formula; space group; method; result
NaCrO(PO4); C2/c; r²SCAN+U; "energy above hull 7 meV/atom; states at Fermi level 0.04 per eV per atom; unenhanced Sommerfeld coefficient 0.80 mJ/(mol K²); density 3.63 g/cm³"
Rb₆AgCl₈; R-3, No. 148; r²SCAN+rVV10; "energy above hull 69 meV/atom; cohesive energy 3.15 eV/atom; states at Fermi level 0.74 per eV per atom; unenhanced Sommerfeld coefficient 26.2 mJ/(mol K²); density 3.18 g/cm³"